## hafnium zirconium palladium antimonide Hf₂ZrPd₄Sb₄ in I4̄2m
DFT (r2SCAN) results
electron density of states mass: 1.1 m_e
effective density of conduction states at 300 K: 2.9e+19 per cm³
distance to the next conduction band: 0.04 eV
hole mass: 0.60 m_e
hole density of states mass: 1.6 m_e
effective density of valence states at 300 K: 5e+19 per cm³

## Pb₃Te₂I₂ in C2/m
r2SCAN+rVV10 results
mean Bader charge (Pb): 0.84 e
mean Bader charge (Te): -0.73 e
mean Bader charge (I): -0.53 e

## zinc antimonide ZnSb₂ in Pna2₁
hybrid DFT (HSE06) results
volume: 31.5 Å³ per atom

## Hf3B in P42/n
DFT (r2SCAN) results
density: 13.06 g/cm³
energy above competing phases: 161 meV/atom
cohesive energy: 6.56 eV/atom
states at Fermi level: 0.72 per eV per atom